## YCd4O(BO3)3 (Cm), (010) surface, ending in O over B, from the bulk band edges
r²SCAN results
valence band maximum below the vacuum level: 8.5 eV

## BaSr3S4 (P4/mmm), (111) surface, ending in half a plane of BaS over SrS, from the bulk band edges
r²SCAN+rVV10 results
valence band maximum below the vacuum level: 4.7 eV

## Sr3SbP (Pnma), (100) surface, ending in 2 Sr over Sb, from the bulk band edges
HSE results
valence band maximum below the vacuum level: 2.6 eV

## (12$\bar{2}$) Cu$_3$Nb$_2$O$_8$ surface (P$\bar{1}$), outermost layer CuO$_3$, subsurface CuNb$_2$O$_2$, from the bulk band edges
r²SCAN results
valence band maximum below the vacuum level: 6.3 eV

## (11$\bar{1}$) Cu$_2$Ga$_2$SeS$_3$ surface (C2), outermost layer CuGaSeS, subsurface Cu, from the bulk band edges
r²SCAN results
valence band maximum below the vacuum level: 5.2 eV

## cotunnite (lead chloride), (100) surface, outermost layer Cl, subsurface Pb and Cl, from the bulk band edges
HSE results
valence band maximum below the vacuum level: 8.0 eV

## (10$\bar{1}$1) RbTbSe$_2$ surface (R$\bar{3}$m), outermost layer half a plane of Rb, subsurface Se, from the bulk band edges
r²SCAN+rVV10 results
remark: 4f levels left out
valence band maximum below the vacuum level: 4.4 eV

## (010) ordered Hg$_{0.5}$Zn$_{0.5}$S surface (Pna2$_1$), 4.0 Å slab
LDA results
valence band maximum below the vacuum level: 6.2 eV

## ($\bar{3}$11) Gd$_5$Y$_{11}$O$_{24}$ surface (P1), outermost layer 3 O, subsurface 3 O, 3 O, 3 O and Gd$_3$Y$_3$, from the bulk band edges
HSE results
valence band maximum below the vacuum level: 6.7 eV

## C2H5AgN2O5 (P21/c, monoclinic), (010) surface, terminated by Ag over O, from the bulk band edges
HSE results
valence band maximum below the vacuum level: 6.1 eV

## SrAlNbO5 (C2/c), (001) surface, ending in half a plane of SrAlO over O, from the bulk band edges
r²SCAN results
valence band maximum below the vacuum level: 6.5 eV

## (110) ordered BaSe$_{0.5}$Te$_{0.5}$ surface (P4/mmm), 6.8 Å slab
HISS+SOC results
valence band maximum below the vacuum level: 4.9 eV

## Ag$_2$PdF$_4$, thin (010)-oriented layer, thickness t ≈ 9 Å (ordered-cell indices), H substitution at the outermost F sites
LDA results
valence band maximum below the vacuum level: 6.0 eV

## AgZn2GaO4 (I-42m), (101) surface, ending in half a plane of Ag over O, from the bulk band edges
r²SCAN results
valence band maximum below the vacuum level: 5.8 eV

## Sr6Rh5O15 (R32), (10-11) surface, ending in half a plane of O over Sr, from the bulk band edges
r²SCAN results
valence band maximum below the vacuum level: 3.7 eV

## HfZrSSe3 (Cm), sheet, 1 layer
r²SCAN+D3(BJ) results
valence band maximum below the vacuum level: 6.1 eV

## (100) SrCaCrF$_7$ surface (Pnma), outermost layer F, subsurface CaF$_4$, from the bulk band edges
r²SCAN+U results
valence band maximum below the vacuum level: 7.4 eV

## barium ditelluride (BaTe$_2$) (I4/mcm), (101) surface, outermost layer Te, subsurface Ba, from the bulk band edges
r²SCAN+rVV10 results
valence band maximum below the vacuum level: 4.0 eV

## SrRuO4 (I41/a), (112) surface, ending in O over O, from the bulk band edges
HSE results
valence band maximum below the vacuum level: 6.5 eV

## Sr3Sn2O7 (I4/mmm), (110) surface, ending in half a plane of O over Sr3Sn2O3, from the bulk band edges
r²SCAN results
valence band maximum below the vacuum level: 6.4 eV

## Ba2InTaO6 (Fm-3m), (100) surface, ending in O over 2 Ba, from the bulk band edges
HSE results
valence band maximum below the vacuum level: 4.9 eV

## (112) Ba$_2$Ca$_2$BiSbS surface (I4mm), outermost layer half a plane of Ca, subsurface Ba and Sb, from the bulk band edges
r²SCAN+rVV10 results
valence band maximum below the vacuum level: 2.7 eV

## (110) Cu$_2$InBSe$_4$ surface (I$\bar{4}$), outermost layer Se, subsurface CuB, from the bulk band edges
HSE results
valence band maximum below the vacuum level: 5.8 eV

## (11$\bar{2}$0) NaAgCdSe$_2$ surface (P3m1), 6.5 Å slab
rMS-RPBEl results
valence band maximum below the vacuum level: 4.7 eV